Simulation summary

DFT (r2SCAN) gives tetragonal La2 Pd2 Sn1(100) surface (P4/mbm, #127) (3.9 Å film) a surface energy of 1.16 J/m2.
DFT (r2SCAN) predicts that orthorhombic Ga4 La3 Zn4(110) surface (Immm, #71) has a surface energy of 1.11 J/m2.
DFT (r2SCAN) predicts that hexagonal Al2 Cu3 Sc1(10$\bar{1}$3) surface (P6$_3$/mmc, #194) has a surface energy of 1.65 J/m2.
DFT (LDA) gives trigonal Er1 Hg3 Mg2(0001) surface (P$\bar{3}$m1, #164) a surface energy of 0.95 J/m2.
DFT (r2SCAN) gives the (10-12) surface of V2OsC (P63/mmc) a surface energy of 2.95 J/m2.
r²SCAN+rVV10 gives the (110) surface of Tl2Sn2S5 (C2/c) a surface energy of 0.34 J/m2.
DFT (r2SCAN) gives tetragonal Mo3 Si4(001) surface (I4/mmm, #139) a surface energy of 2.36 J/m2.
DFT (LDA) predicts that tetragonal ordered AlP$_{0.25}$As$_{0.5}$Sb$_{0.25}$(100) surface (I$\bar{4}$2m, #121) (8.6 Å film) (remark: doubtful: it includes the strain energy of another functional's geometry) has a surface energy of 1.18 J/m2.
MACE-MPA-0 (machine-learned potential) predicts that rhombohedral Sb1 Sc2 Se1(11$\bar{2}$0) surface (R$\bar{3}$m, #166) (9.9 Å film) has a surface energy of 0.81 J/m2.
DFT (r2SCAN) predicts that tetragonal Be1 Li1 P1(001) surface (P4/nmm, #129) has a surface energy of 0.43 J/m2.
DFT (r2SCAN) predicts that the (10-10) surface of WC-type ZrSe (P-6m2) has a surface energy of 1.49 J/m2.
DFT (r2SCAN) gives the (102) surface of Hf5Hg3 (P4/mmm) a surface energy of 1.74 J/m2.
HSEsol+SOC gives orthorhombic Mo1 Pt2(100) surface (Immm, #71) (5.5 Å film) (remark: doubtful: it includes the strain energy of another functional's geometry) a surface energy of 2.55 J/m2.
DFT (r2SCAN) predicts that the (111) surface of α-BaZn2As2 (Pnma) has a surface energy of 0.68 J/m2.
r²SCAN+rVV10 gives Ruddlesden–Popper SrNd$_2$Al$_2$O$_7$(103) surface a surface energy of 1.87 J/m2.
DFT (PBEsol) gives tetragonal La1 Ni2 P1 Sn1(100) surface (P4/nmm, #129) (6.4 Å film) a surface energy of 1.24 J/m2.